Calculated properties

crystal & space group & functional & net moment [μB/atom] \\
\hline
Fe2Co & Fmmm & LDA & 2.30 \\
CsNpSe$_2$F & P2$_1$/m, no. 11 & r2SCAN+rVV10 & 0.00 \\